{"formula": "AlGaIn4P2Sb4", "sg": "P1, #1", "xc": "PBEsol", "unit cell volume (12 atoms) [Å³]": 351.1}
{"formula": "Ge3Si5", "sg": "P3m1, #156", "xc": "GFN1-xTB (tight binding)", "conventional cell volume [Å³]": 182.4, "number of atoms in the cell": 8, "volume per atom [Å³]": 22.80}
{"formula": "L12 AgAu3", "xc": "r2SCAN+rVV10", "unit cell volume (Z = 1) [Å³]": 68.48, "volume per atom [Å³]": 17.12}
{"formula": "platinum monosulfide", "sg": "P4_2/mmc, #131", "xc": "PET-OMAD-S (machine-learned potential)", "conventional cell volume [Å³]": 73.18, "number of formula units Z": 2}
{"formula": "AgLa2Zn3", "sg": "P-6m2, #187", "xc": "r2SCAN", "unit cell volume (6 atoms) [Å³]": 139.6}
{"formula": "N27Na8Zr18", "sg": "P-3m1, #164", "xc": "r2SCAN", "volume of the unit cell (Z = 1) [Å³]": 701.2, "volume per atom [Å³]": 13.23}
{"formula": "chalcopyrite cadmium silicon diarsenide", "xc": "r2SCAN", "volume of the conventional unit cell (16 atoms) [Å³]": 383.0, "volume per atom [Å³]": 23.94}
{"formula": "PtW3", "sg": "Pm-3m, #221", "xc": "r2SCAN", "unit-cell volume [Å³]": 61.83, "number of atoms in the cell": 4, "volume per atom [Å³]": 15.46}
{"formula": "CoMn3Ni12", "sg": "P4/mmm, #123", "xc": "PBEsol", "volume of the unit cell [Å³]": 171.4, "number of formula units Z": 1}
{"formula": "Be2MgN2", "sg": "P-3m1, #164", "xc": "r2SCAN", "conventional cell volume [Å³]": 37.86, "number of formula units Z": 1}
{"formula": "CuRhSn4", "sg": "I4/mcm, #140", "xc": "r2SCAN", "volume of the unit cell [Å³]": 488.9, "number of atoms in the cell": 24}
{"formula": "Cu2F12SiSn", "sg": "P-1, #2", "xc": "r2SCAN", "unit-cell volume [Å³]": 189.9, "number of formula units Z": 1, "volume per atom [Å³]": 11.87}
{"formula": "CuLiP2", "sg": "C2/m, #12", "xc": "HSE06", "unit cell volume [Å³]": 144.4, "number of atoms in the cell": 8}
{"formula": "BaNaO6ReTa", "sg": "P4_2/mmc, #131", "xc": "HSE06", "cell volume [Å³]": 253.4, "number of formula units Z": 2}
{"formula": "Al2Ca6Zn", "sg": "Immm, #71", "xc": "r2SCAN", "cell volume [Å³]": 1155, "number of formula units Z": 4, "volume per atom [Å³]": 32.08}
{"formula": "CSi8Sn", "sg": "Cm, #8", "xc": "GFN1-xTB (tight binding)", "unit-cell volume (20 atoms) [Å³]": 399.9}